First-principles data

- Rh2PdAl [I4/mmm, no. 139], keeping the Rh2PdSn lattice: DFT-PBEsol in-plane ρλ product 9.356 10⁻¹⁶ Ω m², bulk resistivity × MFP, c direction 12.07 10⁻¹⁶ Ω m²
- TiZrCN [R3m]: DFT-r2SCAN in-plane ρλ product 10.06 10⁻¹⁶ Ω m², bulk resistivity × MFP, c direction 9.502 10⁻¹⁶ Ω m²
- nickel disilicide [Fm-3m, no. 225], (111)-plane biaxial strain: +3.6%, cell clamped out of plane: GAM in-plane ρλ product 11.78 10⁻¹⁶ Ω m², bulk resistivity × MFP, c direction 13.25 10⁻¹⁶ Ω m²
- tantalum monoarsenide [R3m, no. 160]: DFT-r2SCAN in-plane ρλ product 15.60 10⁻¹⁶ Ω m², bulk resistivity × MFP, c direction 37.76 10⁻¹⁶ Ω m²
- Y2PtAl3 [R-3m]: DFT-PBEsol in-plane ρλ product 16.39 10⁻¹⁶ Ω m², bulk resistivity × MFP, c direction 12.87 10⁻¹⁶ Ω m², Poisson's ratio (Voigt–Reuss–Hill average) 0.257, longitudinal sound velocity v_l (polycrystalline) 5.309 km s⁻¹, polycrystalline transverse sound velocity 3.037 km s⁻¹, Debye temperature from elastic constants 377.0 K
- SrNiSi2 [R3m, no. 160]: DFT-r2SCAN in-plane ρλ product 19.91 10⁻¹⁶ Ω m², bulk resistivity × MFP, c direction 59.28 10⁻¹⁶ Ω m²